| compound | symmetry | theory | volume of the conventional unit cell (12 atoms) [Å³] |
|---|---|---|---|
| hafnium niobium chromium nitride Hf2Nb3CrN6 | P3m1 | DFT (PBEsol) | 125.3 |